Simulation summary

At the r2SCAN level, Ca2Rh3Sb in R-3m shows a shear modulus G of 50.0 GPa, a Young's modulus E of 131 GPa, a transverse contraction ratio of 0.31, a ρ of 7.43 g/cm³, a bulk modulus under hydrostatic loading of 117 GPa and a Ranganathan–Ostoja-Starzewski anisotropy index of 0.60.

According to r2SCAN, Sc2Ag2Ga3 in Cmcm has a plasma frequency ωp of 3.60 eV, a root-mean-square Fermi velocity of 4.07 ×10⁵ m/s, a ρ0 × λ of 16.4 ×10⁻¹⁶ Ω m², a minimum plasma energy ħω_p of 2.63 eV, a plasma frequency along the direction where it is highest of 4.80 eV and a ρ0λ along the best axis of 9.51 ×10⁻¹⁶ Ω m².